Formula  Space group  Functional  Remark  Result
rhombohedral NbReO$_6$  #146  vdW-DF-cx  -  unit cell volume (hexagonal axes) 319.0 Å³; number of atoms in the cell 24
tetragonal RuNiAl$_2$  #123  DFT (PBEsol)  -  unit cell volume (4 atoms) 50.12 Å³
tetragonal HfPdCuSn$_2$  #119  DFT-LDA  -  unit cell volume 183.8 Å³; number of atoms in the cell 10
AuCu I  -  PET-OMAD-S (machine-learned potential)  -  unit cell volume (2 atoms) 28.37 Å³
Mg4SiGe  P4/mmm  DFT (r2SCAN)  -  unit cell volume 127.8 Å³; number of formula units Z 1
tetragonal WCo$_7$  #139  PET-OMat-S (machine-learned potential)  -  unit cell volume (16 atoms) 180.2 Å³
trigonal Hg$_2$Zn$_6$S$_5$Se$_3$  #156  DFT (r2SCAN)  -  unit cell volume 355.5 Å³; number of atoms in the cell 16
cubic Fe  #225  WC  doubtful  unit cell volume 40.21 Å³; number of atoms in the cell 4
tetragonal Ba$_2$N  #129  SevenNet-l3i5 (machine-learned potential)  -  unit cell volume 265.7 Å³; number of formula units Z 2; volume per atom 44.28 Å³
orthorhombic Cd$_3$Zn$_3$C$_2$Se$_2$  #35  DFT (PBE)  -  unit cell volume (20 atoms) 381.6 Å³
CdCl2-type NiI$_2$  -  DFT (r2SCAN)  -  unit cell volume (hexagonal axes, Z = 3) 279.8 Å³; volume per atom 31.09 Å³
BaRhIn6  P4/mmm  DFT (r2SCAN)  -  unit cell volume 209.3 Å³; number of atoms in the cell 8; volume per atom 26.16 Å³
L12 YPt$_3$  #221  DFT (PBEsol)  -  unit cell volume 67.04 Å³; number of atoms in the cell 4
hexagonal MnGa$_2$Sn$_6$  #189  DFT (PBEsol)  not the ground state  unit cell volume (9 atoms) 201.5 Å³
rhombohedral GeBi$_2$S$_2$Te$_2$  #160  DFT-LDA  -  unit cell volume (hexagonal axes, Z = 3) 551.5 Å³
monoclinic Li$_2$AlCrO$_4$  #13  r²SCAN+U  -  unit cell volume 134.1 Å³; number of formula units Z 2
monoclinic FeCo$_2$  #12  DFT (PBEsol)  -  unit cell volume 128.3 Å³; number of formula units Z 4
monoclinic Y$_{10}$BC  #12  hybrid DFT (HSE06)  -  unit cell volume (Z = 2) 703.0 Å³; volume per atom 29.29 Å³
rhombohedral Co$_4$GeSi$_3$  #146  DFT (PBEsol)  -  unit cell volume (hexagonal axes) 261.4 Å³; number of formula units Z 3
tetragonal RaAuSF  #129  DFT-LDA  -  unit cell volume (8 atoms) 164.3 Å³
trigonal Tb$_3$Mg$_{11}$Ru$_2$  #164  DFT (r2SCAN)  -  unit cell volume 370.9 Å³; number of formula units Z 1
Sc3AlN2  P63/mmc  r²SCAN+rVV10  -  unit cell volume (12 atoms) 173.3 Å³; volume per atom 14.44 Å³
tetragonal HfNb$_2$N  #129  MACE-MPA-0 (machine-learned potential)  -  unit cell volume (Z = 2) 120.7 Å³
A15 Ti3Ir  Pm-3n  DFT (PBEsol)  -  unit cell volume 121.7 Å³; number of formula units Z 2; volume per atom 15.21 Å³
monoclinic Ga$_4$TeS$_3$Se$_2$  #8  DFT (r2SCAN)  -  unit cell volume 543.0 Å³; number of atoms in the cell 20; volume per atom 27.15 Å³
hexagonal InAlN$_2$  #187  PET-OMAD-S (machine-learned potential)  -  unit cell volume 50.25 Å³; number of formula units Z 1
rhombohedral Al$_2$GaSb$_3$  #146  PET-OMAD-S (machine-learned potential)  -  unit cell volume (hexagonal axes, Z = 6) 1041 Å³
tetragonal Mg$_3$Sc$_2$Ru  #123  DFT-LDA  -  unit cell volume 119.3 Å³; number of atoms in the cell 6; volume per atom 19.88 Å³
CuTa2O6  C2/m  DFT (r2SCAN)  -  unit cell volume 216.4 Å³; number of formula units Z 2; volume per atom 12.02 Å³
monoclinic LaYMgO$_4$  #14  DFT (r2SCAN)  -  unit cell volume 393.4 Å³; number of atoms in the cell 28
orthorhombic ThTc$_2$SiC  #63  DFT (r2SCAN)  -  unit cell volume (20 atoms) 322.6 Å³
WMo2STe3Se2  Cm  r²SCAN+rVV10  -  unit cell volume 420.2 Å³; number of formula units Z 2